DFT results

We ran r2SCAN meta-GGA on palladinite (palladium monoxide) and found that its modulus of rigidity is 36 GPa and its Young modulus is 102 GPa.
When C14H12N2O4Pb in P-1 is calculated with r²SCAN+rVV10, the modulus of rigidity is 7.5 GPa, the Young modulus is 19.5 GPa, the Poisson ratio (ν) is 0.31, the ρ_calc is 2.47 g/cc, the K is 15.2 GPa and the universal elastic anisotropy (A_U) is 2.8.
We ran r2SCAN meta-GGA on ordered Mg₀.₇₅Zn₀.₂₅In₃ in P4/mmm and found that its modulus of rigidity is 8.0 GPa, its Young modulus is 22.8 GPa, its Poisson ratio (ν) is 0.42, its ρ_calc is 6.54 g/cc, its K is 45.3 GPa and its universal elastic anisotropy (A_U) is 0.68.
When ordered Hf₀.₅Zr₂.₅Zn₂ in P4/mmm is calculated with r2SCAN meta-GGA, the modulus of rigidity is 49.9 GPa, the Young modulus is 130 GPa, the Poisson ratio (ν) is 0.30, the ρ_calc is 7.70 g/cc, the K is 111 GPa and the universal elastic anisotropy (A_U) is 1.4.